First-principles data

A15 Mo3Pt by DFT-LDA → volume of the conventional unit cell (8 atoms) 120.3 Å³
monoclinic Hg4O2BrF (space group C2) by r2SCAN+D4 → volume of the conventional unit cell (Z = 4) 642.9 Å³
tetragonal CaBeGe (space group P4/nmm) by r²SCAN → volume of the conventional unit cell (6 atoms) 111.7 Å³
monoclinic Mn2Cu3 (space group C2/m) by PET-OMat-S (machine-learned potential) → volume of the conventional unit cell (Z = 2) 126.2 Å³